Simulation summary

| Formula | Space group | System | Theory | Mean distance from Lu to its 15 nearest neighbours [Å] |
|---|---|---|---|---|
| Lu-Hf-Mn-Ni compound LuHfMnNi2 | #47 | 1/1 SL | r²SCAN | 3.064 |